Simulation summary

crystal, symmetry, theory, result
triclinic C₁₂H₁₇AlK₄O₁₈, "P1̄, no. 2", r2SCAN+rVV10, electron effective mass m* along a direction tilted 21° from the reciprocal axis a* 9.3 m0; electron effective mass m_e* (20° off the b-axis) 13 m0; electron effective mass m_e* at 12° to [11̄1] 30 m0
orthorhombic La₂O₂(CO₃), "Cmcm, no. 63", DFT (r2SCAN), effective mass of electrons along the crystallographic a axis 1.1 m0; electron effective mass along b 1.2 m0; conduction-band effective mass along c 3.9 m0
orthorhombic NdBr₃, "Cmcm, no. 63", r2SCAN+rVV10, effective mass of electrons along the crystallographic a axis 0.90 m0; electron effective mass along b 1.1 m0; conduction-band effective mass along c 1.3 m0
trigonal TlAgTcCl₆, "P3̄1c, no. 163", r2SCAN+rVV10, conduction-band effective mass parallel to the ab plane 4.3 m0; conduction-band effective mass along c 9.3 m0
tetragonal SrEuCu₂S₂F₂, "P4mm, no. 99", DFT (r2SCAN), conduction-band effective mass parallel to the ab plane 0.32 m0; conduction-band effective mass along c 0.45 m0
TlCaTmBr6, P-31c, r2SCAN+rVV10, conduction-band effective mass parallel to the ab plane 1.4 m0; conduction-band effective mass along c 0.94 m0
tetragonal AgFe₂GaTe₄, "I4̄2m, no. 121", r2SCAN+rVV10, conduction-band effective mass parallel to the ab plane 1.5 m0; conduction-band effective mass along c 1.4 m0
monoclinic Mg(BF₄)F, "C2/c, no. 15", DFT (r2SCAN), electron effective mass m* along a direction tilted 7° from the reciprocal axis a* 0.60 m0; electron effective mass along b 0.62 m0; m_e* at 7° from c 0.63 m0